DFT results

- Al4P6S18 (C2, No. 5), T = 300 K: r2SCAN+rVV10 a-axis κph within one 100 nm crystallite 4.4 W m⁻¹ K⁻¹, grain-interior phonon thermal conductivity parallel to b at 100 nm grain size 4.6 W m⁻¹ K⁻¹, intragrain lattice thermal conductivity along c for a grain size of 100 nm 1.4 W m⁻¹ K⁻¹
- chalcopyrite-type LiPN2, T = 300 K: DFT (r2SCAN) a-axis κph within one 100 nm crystallite 23 W m⁻¹ K⁻¹, grain-interior phonon thermal conductivity parallel to b at 100 nm grain size 23 W m⁻¹ K⁻¹, intragrain lattice thermal conductivity along c for a grain size of 100 nm 24 W m⁻¹ K⁻¹